First-principles data

barium rhodium arsenide (BaRh$_{2}$As) (R$\bar{3}$m) by optB88-vdW => unit cell volume (hexagonal axes) 269.4 Å³, number of atoms in the cell 12
lithium iodide (I4/mmm) by rev-vdW-DF2 => unit cell volume (Z = 4) 253.8 Å³
diaspore (HAlO$_{2}$) by MACE-MPA-0 (machine-learned potential) => unit cell volume 121.8 Å³, number of formula units Z 4
tantalum selenide (Ta$_{3}$Se$_{2}$) (I4/mmm) by r²SCAN+rVV10 => unit cell volume 194.0 Å³, number of atoms in the cell 10